Calculated properties

Q: What does r²SCAN+rVV10 give for amorphous Hf55Al45 oxynitride with 50% N (remark: a learned potential made the glass)?
A: The dielectric constant (electronic part) is 5.02 and the ε(0) is 18.5.

Task: estimate the r²SCAN+rVV10 result for amorphous Sn36In35Zr17Zn12 oxide (remark: a learned potential made the glass).
Answer: dielectric constant (electronic part) 4.37 and ε(0) 16.3

Q: What does r²SCAN+rVV10 give for amorphous (SiO2)0.742(Al2O3)0.079(TiO2)0.135(B2O3)0.045 (remark: a learned potential made the glass)?
A: The dielectric constant (electronic part) is 2.45 and the ε(0) is 5.27.

Q: What does r²SCAN+rVV10 give for amorphous (In2O3)0.444(Ga2O3)0.169(SnO2)0.226(WO3)0.161 (remark: a learned potential made the glass)?
A: The dielectric constant (electronic part) is 4.27 and the ε(0) is 18.3.

Task: estimate the r²SCAN+rVV10 result for amorphous As39Se55S6 (at.%) (remark: a learned potential made the glass).
Answer: dielectric constant (electronic part) 8.25 and ε(0) 12.1

Task: estimate the r²SCAN+rVV10 result for amorphous (SiO2)0.617(Al2O3)0.13(La2O3)0.105(SrO)0.148 (remark: a learned potential made the glass).
Answer: dielectric constant (electronic part) 2.79 and ε(0) 9.11

Q: What does r²SCAN+rVV10 give for amorphous Hf72Sr28 oxynitride with 29% N (remark: a learned potential made the glass)?
A: The dielectric constant (electronic part) is 4.58 and the ε(0) is 18.5.

Task: estimate the r²SCAN+rVV10 result for amorphous (TiO2)0.462(Nb2O5)0.2(Ta2O5)0.185(Bi2O3)0.154 (remark: a learned potential made the glass).
Answer: dielectric constant (electronic part) 4.91 and ε(0) 28.3